Tl2OsCl2F4 (space group C2/m)
functional: r²SCAN
electron effective mass me* along the c direction: 14 mₑ
effective electron mass in the b direction: 47 mₑ

triclinic Zr4HfSc7Ba4AsS23 (space group P1)
functional: r²SCAN+rVV10
calculated Eg: 1.36 eV

Cu2CdSnSe3S (space group Cm)
functional: r²SCAN
rigidity modulus: 23 GPa
Young's modulus (Y): 61 GPa

Ca2ZnAl6 (space group C2/m)
functional: r²SCAN
average Bader charge of Ca: 1.29 e
average Bader charge of Zn: -1.12 e
average Bader charge of Al: -0.24 e

CaTi2O4-type Al2MgO4, substitutional thulium impurity at the magnesium site
functional: r²SCAN with HSE06 band edges
remark: further charges may be stable
ZPL energy for hole capture by the 0 charge state: 6.76 eV
relaxation energy for hole capture in charge state 0: 1.24 eV
mean phonon energy of the q → q + 1 hole-capture transition with q = 0: 84 meV
lower limit on the Huang–Rhys factor for hole capture by a center of charge 0: 14.7
classical barrier height Eb for nonradiative h⁺ capture at q = 0: 6.13 eV
emission peak energy for radiative hole capture in charge state 0: 5.52 eV

monoclinic rubidium strontium cerium oxide (Rb2SrCeO4) (space group P2/m)
functional: r²SCAN shifted to the HSE06 gap
refractive index n (λ → ∞): 1.84
optical dielectric constant: 3.37
refractive index n (λ = 589 nm): 1.88
Δn (long-wavelength limit): 0.130
birefringence at 589 nm: 0.144
Abbe no.: 30

orthorhombic strontium aluminum arsenide (Sr3AlAs3) (space group Cmce), substitutional selenium impurity at the arsenic site, 16g site at (0.16, 0.2, 0.62), under growth conditions most favorable to the defect
functional: r²SCAN+rVV10 with HSE06 band edges
E_form (EF at midgap): 0.45 eV

Pnma PtSi(100) on P63mc GaN(10-10)
functional: r²SCAN+rVV10
remark: this method failed a lab check: work of separation
separation work: 2.23 J/m²